DFT results

| Compound | Space group | Method | Remark | Net magnetic moment [μB per formula unit] |
|---|---|---|---|---|
| EuTl2Sb2 | P-3m1 | DFT-r2SCAN | the magnetic order is undecided | 7.06 |
| ZnCoPuO<sub>6</sub> | P-31c | r²SCAN+U | - | 1.00 |
| Ba2NiP2 | I4/mmm | SCAN+rVV10 | another spin order may be lower | 1.98 |
| CeCoSi | P4/nmm | DFT (LDA) | - | 0.93 |
| NiPd<sub>14</sub>Cu | Amm2 | DFT-r2SCAN | - | 6.11 |
| Y2GaAl7 | C2/m | DFT-r2SCAN | - | 0.00 |
| marcasite-type FeSe2 | Pnnm | r²SCANh | - | 0.00 |
| Th<sub>3</sub>GeO<sub>4</sub> | P4/mmm | DFT-PBEsol | - | 0.00 |
| CaTh2Cu2P4 | R-3m | DFT-r2SCAN | - | 0.00 |
| Li<sub>4</sub>La<sub>3</sub>Ge<sub>4</sub> | Immm | DFT-PBE | - | 0.00 |
| CuMnTeSe | R3m | r²SCAN+rVV10 | - | 0.00 |
| Sr<sub>2</sub>HoOsO<sub>6</sub> | I4/m | DFT-r2SCAN | 4f moments left out | 0.00 |
| PbCrF<sub>6</sub> | R-3 | DFT-r2SCAN | another spin order may be lower | 2.0 |
| Pd<sub>3</sub>Co<sub>3</sub>GeSi<sub>2</sub> | P-6 | WC | another spin order may be lower | 1.77 |
| Pt<sub>2</sub>Fe<sub>5</sub>Pd<sub>3</sub> | P2/m | TM | another spin order may be lower | 16.44 |
| CaLa<sub>2</sub>FeO<sub>6</sub> | P-1 | r²SCAN+U | - | 0.00 |
| Ba<sub>6</sub>Mg<sub>21</sub>Al<sub>2</sub> | I4/mmm | DFT-r2SCAN | the magnetic order is undecided | 0.81 |
| MnNi<sub>2</sub>Al<sub>3</sub> | P4/mmm | DFT-PBEsol | - | 1.97 |
| U<sub>4</sub>B<sub>3</sub>C<sub>5</sub> | Pmm2 | DFT-r2SCAN | the magnetic order is undecided | 2.89 |
| CoThCl<sub>6</sub> | P2<sub>1</sub>/c | r²SCAN+U | the magnetic order is undecided | 3.00 |
| Mn<sub>3</sub>NbO<sub>8</sub> | Immm | DFT-HSE06 | - | 0.00 |
| CoSi | Pnma | r²SCAN+rVV10 | - | 0.46 |
| Rh<sub>2</sub>TaSn | I4/mmm | DFT-PBEsol | - | 0.00 |
| MnVO<sub>4</sub> | C2/c | DFT-r2SCAN | - | 0.00 |